YLa2Tl3Se6 [C2/m] was studied in r²SCAN+rVV10, where its unit-cell volume (Z = 2) equals 735.4 Å³.

Ga2Au2LaMg2 [R-3m] was studied in PET-MAD-S 1.6 (machine-learned potential), where its cell volume V (hexagonal axes) equals 444.8 Å³ and its number of formula units Z equals 3.

HgCdPbSeTe2 [Cm] was studied in DFT-PBEsol, where its volume of the conventional unit cell (24 atoms) equals 777.3 Å³.

TaCu2Al [Cmmm] was studied in r²SCAN+rVV10, where its unit cell volume equals 109.0 Å³ and its number of atoms in the cell equals 8.

AlBP2 [P-4m2] was studied in PET-OMat-S+D3(BJ) (machine-learned potential), where its cell volume (4 atoms) equals 62.36 Å³ and its volume per atom equals 15.59 Å³.

In4NP3 [P3m1] was studied in vdW-DF3-opt2, where its volume of the conventional unit cell (Z = 1) equals 186.0 Å³.

Within PET-OMat-S (machine-learned potential), NbTa [R-3m] is found to have a cell volume V (hexagonal axes) of 112.5 Å³ and a number of atoms in the cell of 6.

Within PET-MAD-S 1.6 (machine-learned potential), Zn2Pb3SeTe4 [C2/m] is found to have a cell volume V (20 atoms) of 647.7 Å³.

TiHfSc3N5 [R3m] was studied in DFT-PBEsol, where its volume of the conventional unit cell (hexagonal axes) equals 323.1 Å³ and its number of atoms in the cell equals 30.

SbB5P6 [Amm2] was studied in GFN1-xTB (tight binding), where its volume of the unit cell (Z = 2) equals 409.4 Å³ and its volume per atom equals 17.06 Å³.

AuCuSr2O4 [C2/m] was studied in MS-PBEl, where its unit cell volume (16 atoms) equals 249.9 Å³.

Within hybrid DFT (HSE06), Zn10Pt3O16 [Pmmm] is found to have a cell volume V of 318.1 Å³ and a number of atoms in the cell of 29.

C18H11ClN3O4Re [P-1] was studied in r²SCAN+rVV10, where its cell volume (76 atoms) equals 848.9 Å³.

Within DFT-PBEsol, HfSc3 [Pmmn] is found to have a cell volume V (Z = 2) of 182.3 Å³.

Within DFT-PBEsol, ordered CaZr0.5Ti0.5O3 [I4/m] is found to have a volume of the conventional unit cell of 239.3 Å³ and a number of atoms in the cell of 20.

Within hybrid DFT (HSE06), ordered Cs2AuAs0.5P0.5 [Amm2] is found to have a cell volume (16 atoms) of 586.5 Å³.

Mo3Nb2Ta [P4/mmm] was studied in DFT-PBEsol, where its cell volume (Z = 1) equals 97.81 Å³ and its volume per atom equals 16.30 Å³.

Within DFT (r2SCAN), AcRu4B4 [P42/n] is found to have a volume of the unit cell (18 atoms) of 233.8 Å³.

Within DFT-PBEsol, Hg2Zn3S3Te2 [R3m] is found to have a unit cell volume (hexagonal axes) of 751.8 Å³, a number of formula units Z of 3 and a volume per atom of 25.06 Å³.

Bi3Sn4Cs [P4/mmm] was studied in DFT-PBEsol, where its cell volume V (8 atoms) equals 290.6 Å³.

NiCuCs2Cl6 [P-3m1] was studied in DFT (r2SCAN), where its cell volume V equals 268.1 Å³ and its number of atoms in the cell equals 10.

Within DFT (r2SCAN), Li7Co2O7 [P-31m] is found to have a volume of the unit cell of 143.5 Å³ and a number of formula units Z of 1.

Fe3YLa2Si6 [C2/m] was studied in PET-OMat-S (machine-learned potential), where its volume of the conventional unit cell equals 423.5 Å³ and its number of formula units Z equals 2.

Within PET-OMat-S (machine-learned potential), Cu4Zn [I4/m] is found to have a unit cell volume (Z = 2) of 122.2 Å³.